With r2SCAN+rVV10, we obtain for monoclinic KUSe4 (C2/m) a calculated band gap of 0.40 eV.
With vdW-DF2, we obtain for orthorhombic Hf3Ir4Si4 (Immm) a calculated band gap of 0.00 eV.
With r²SCAN, we obtain for triclinic Y4V3GaO12 (P-1) a calculated band gap of 0.00 eV.
With HSE, we obtain for tetragonal Ca3Mn2O6 (I4/mmm) a calculated band gap of 2.81 eV.
With r2SCANh, we obtain for triclinic AgMnInTe3 (P1) a calculated band gap of 1.36 eV.
With GGA-PBEsol, we obtain for a (100)-oriented surface of orthorhombic Ta2InSe2S2 (Imm2) (8.5 Å thick film) a calculated band gap of 0.00 eV.
With r²SCAN, we obtain for Hf5PtZn4 (P4/mmm) a calculated band gap of 0.00 eV.
With r²SCAN, we obtain for tetragonal Ti2CrIr (P4/mmm) a calculated band gap of 0.00 eV.